Simulation summary

At the r²SCAN level, Ti₅CO₂N₂ (space group #166) shows a ħω_p of 5.30 eV, a Fermi velocity vF (rms) of 4.53 ×10⁵ m/s, a λ × ρ0 of 8.72 ×10⁻¹⁶ Ω m², a plasma frequency along the direction where it is lowest of 2.94 eV, a maximum plasma frequency of 6.15 eV and a resistivity scaling figure of merit ρλ for the best axis of 6.72 ×10⁻¹⁶ Ω m².